Simulation summary

crystal	symmetry	case	experimental value	method	formation energy [eV/atom]
Ta3Nb4Mo4	C2/m	-	-	r2SCAN meta-GGA	-0.08
tetragonal Mn6Al5Si6	I4/mmm, no. 139	-	-	r2SCAN+rVV10	-0.32
cubic LaInSe2	Fd-3m, no. 227	-	-	r2SCAN+rVV10	-1.52
orthorhombic CuPd3O4	Cmmm, no. 65	-	-	r2SCAN+rVV10	-0.68
tetragonal TiSnO4	P-421m, no. 113	-	-	r2SCAN meta-GGA	-2.57
monoclinic Cu2MgSiTe3S	Cm, no. 8	-	-	r2SCAN+rVV10	-0.42
triclinic Ag2AlGaSSe3	P1, no. 1	-	-	PET-OMat-S (machine-learned potential)	-0.56
tetragonal CuAl	P4/nmm, no. 129	-	CuAl (C2/m): formation enthalpy -9.8 kcal/mol (298 K)	r2SCAN meta-GGA	-0.14
tetragonal NbVRu4Zn2	P4/mmm, no. 123	superlattice period 1 + 1	-	r2SCAN meta-GGA	-0.30
orthorhombic La2Ag5Al5	Pmmm, no. 47	-	-	r2SCAN meta-GGA	-0.39
rhombohedral Hf25Te52	R-3, no. 148	-	-	rev-vdW-DF2	-0.76
monoclinic Ba12V4O19	C2/m, no. 12	-	-	r2SCAN+U	-2.86